{"compound": "Au4Cs5I", "space_group": "#123", "method": "r2SCAN", "hole mass (in the ab plane) [m_e]": 0.35, "hole mass (along c) [m_e]": 0.55}
{"compound": "K2SiH5F", "space_group": "#107", "method": "r2SCAN", "hole mass (in the ab plane) [m_e]": 1.1, "hole mass (along c) [m_e]": 2.6}
{"compound": "PuFeSrN3", "space_group": "#11", "method": "r2SCAN", "hole mass (along b) [m_e]": 4.9, "hole mass (along c) [m_e]": 11}
{"compound": "FeGeOS", "space_group": "#19", "method": "r2SCAN", "hole mass (along a) [m_e]": 1.2, "hole mass (along c) [m_e]": 1.7, "hole mass (along b) [m_e]": 3.6}